Simulation summary

When tetragonal Ni3AgIn4 [P4/mmm] (ordered, space group P4/mmm, 50% unlike pairs) is calculated with LAK (remark: doubtful: it includes the strain energy of another functional's geometry), the energy relative to the Im-3m ordering is -25.40 meV/atom.